Compound, Space group, Theory, Result
pyrochlore Sc2Si2O7, Fd-3m, MS0, unit cell volume 808.7 Å³; number of atoms in the cell 88
SnAuNi₂, "P4₂/mmc, #131", DFT-PBE, unit cell volume 240.2 Å³; number of atoms in the cell 16
CsNaLiTaS4, I-4, PET-MAD-S 1.6 (machine-learned potential), unit cell volume (Z = 2) 445.2 Å³
Ti2Si3, P63/mmc, OFR2, unit cell volume (10 atoms) 163.7 Å³
RhBiLa₂O₆, "P2₁/c, #14", DFT (r2SCAN), unit cell volume 287.2 Å³; number of formula units Z 2; volume per atom 14.36 Å³
CdCa₃N₂I₂, "Cmm2, #35", DFT-PBEsol, unit cell volume 444.9 Å³; number of atoms in the cell 16
Ge₂ClF₄, "P1, #1", DFT (r2SCAN), unit cell volume (Z = 2) 263.1 Å³; volume per atom 18.79 Å³
IrMo₂Si₃, "P4/mmm, #123", BEEF-vdW, unit cell volume (Z = 1) 82.86 Å³
Cr₂MnKTe₃, "Pm, #6", DFT-PBE, unit cell volume 353.2 Å³; number of atoms in the cell 14; volume per atom 25.23 Å³
Al₂Be₂CsSbTe₄, "P4̄2₁m, #113", HSE06+D3, unit cell volume 554.2 Å³; number of atoms in the cell 20
HfTe₂, "P3̄m1, #164", PBE+D3(BJ), unit cell volume 85.67 Å³; number of atoms in the cell 3; volume per atom 28.56 Å³
HfW2C2, R-3m, DFT (r2SCAN), "unit cell volume (hexagonal axes, Z = 3) 184.9 Å³; volume per atom 12.33 Å³"
PdNiRh₄La₂B₂, "I4/mmm, #139", vdW-DF3-opt2, unit cell volume 305.4 Å³; number of atoms in the cell 20
L12 Pd₃V, -, optB88-vdW, unit cell volume 58.95 Å³; number of formula units Z 1
LaNiAl4Ge2, R-3m, r²SCAN+rVV10, "unit cell volume (hexagonal axes, 24 atoms) 464.2 Å³"
CrP, "P6₃/mmc, #194", DFT-PBE, unit cell volume (4 atoms) 49.12 Å³; volume per atom 12.28 Å³